{"compound": "OsPS", "space_group": "P2_1/c", "method": "r²SCAN", "unit cell volume [Å³]": 184.4, "number of atoms in the cell": 12, "volume per atom [Å³]": 15.37}
{"compound": "Tm3PbB", "space_group": "Pm-3m", "method": "r²SCAN", "unit cell volume [Å³]": 124.1, "number of atoms in the cell": 5}
{"compound": "Hf2CoCu3Al2", "space_group": "P3m1", "method": "GAM", "unit cell volume (8 atoms) [Å³]": 121.1, "volume per atom [Å³]": 15.14}
{"compound": "La2RhAu3Zn4", "space_group": "P-4m2", "method": "r²SCAN", "unit cell volume (10 atoms) [Å³]": 200.0}
{"compound": "MgMnW3N5", "space_group": "P3m1", "method": "r²SCAN", "unit cell volume (Z = 1) [Å³]": 99.50}
{"compound": "Sc3Pd7Au2", "space_group": "P4/mmm", "method": "r2SCAN+rVV10", "unit cell volume [Å³]": 189.8, "number of formula units Z": 1, "volume per atom [Å³]": 15.82}
{"compound": "WN2 (tungsten dinitride)", "space_group": "R-3m", "method": "BEEF-vdW", "unit cell volume (hexagonal axes) [Å³]": 90.14, "number of atoms in the cell": 9, "volume per atom [Å³]": 10.02}
{"compound": "MgHg2CdS4", "space_group": "I-42m", "method": "r2SCAN+rVV10", "unit cell volume [Å³]": 393.8, "number of atoms in the cell": 16, "volume per atom [Å³]": 24.61}
{"compound": "KNiAlH6", "space_group": "Imma", "method": "r²SCAN", "unit cell volume (36 atoms) [Å³]": 346.0}
{"compound": "Dy2RhAu", "space_group": "Fm-3m", "method": "r²SCAN", "unit cell volume [Å³]": 339.8, "number of atoms in the cell": 16, "volume per atom [Å³]": 21.24}
{"compound": "AlN (aluminium nitride)", "space_group": "R3m", "method": "GGA-PBEsol", "unit cell volume (hexagonal axes) [Å³]": 314.3, "number of formula units Z": 15}
{"compound": "YNb2B6", "space_group": "P6/mmm", "method": "PET-OMat-S (machine-learned potential)", "unit cell volume (9 atoms) [Å³]": 90.51, "volume per atom [Å³]": 10.06}